Calculated properties

intermetallic TiCo2Al2 (I4/mmm), pressure: 4 GPa by HSE06 hybrid DFT (remark: doubtful: it relaxed to a cell whose proportions differ from the given one's by over 8%) => total magnetic moment per atom 0.7 μB/atom
InSn2Se4 (R-3m) by optB86b-vdW => total magnetic moment per atom 0.0 μB/atom